At the HSE level, Ga3In2P5 (Cm) (uniaxial strain ε = +2.4% along [010]) shows a longest P–X distance (X = first-shell neighbor) of 2.547 Å and a mean transverse strain ε_trans of -0.579 %.